{"compound": "GaAgCs2F6", "space_group": "R-3m", "method": "r2SCAN", "total magnetic moment per formula unit [μB]": 0.00}
{"compound": "Ni3B", "space_group": "Pnma", "method": "r2SCAN+rVV10", "total magnetic moment [μB per formula unit]": 0.00}
{"compound": "InGeRuO6", "space_group": "P-31c", "method": "r2SCAN", "M_tot per f.u. [μB]": 0.00}
{"compound": "CoAgCaAs2", "space_group": "I-4m2", "method": "AM05", "magnetic moment [μB/formula unit]": 0.00}
{"compound": "NiTeO4", "space_group": "P21/c", "method": "r2SCAN", "magnetic moment per formula unit [μB]": 0.00}
{"compound": "ScCu2LuO4", "space_group": "P-3m1", "method": "r2SCANh", "total magnetic moment [μB/formula unit]": 0.00}
{"compound": "Be4P2S", "space_group": "R-3m", "method": "r2SCAN+rVV10", "net magnetic moment [μB per formula unit]": 0.00}
{"compound": "Ga7Ge2", "space_group": "Pmma", "method": "r2SCAN", "M_tot per f.u. [μB]": 0.00}
{"compound": "BiSn2Pt3Hf2Lu", "space_group": "I-4m2", "method": "r2SCAN", "total magnetic moment per formula unit [μB]": 0.00}
{"compound": "Mn3Zn2O8", "space_group": "C2/m", "method": "r2SCAN", "total magnetic moment [μB/formula unit]": 9.00}
{"compound": "inverse spinel Ga2MgO4", "space_group": "Imma", "method": "r2SCAN", "net magnetic moment [μB per formula unit]": 0.00}
{"compound": "C11b WSi2", "method": "r2SCAN+rVV10", "total magnetic moment per formula unit [μB]": 0.00}